MgSeO3·2H2O (P2_1/c, #14), at 300 kelvin | DFT (r2SCAN) | b-axis κph within one 100 nm crystallite: 2.0 W m⁻¹ K⁻¹ | intragrain lattice thermal conductivity along c for a grain size of 100 nm: 2.0 W m⁻¹ K⁻¹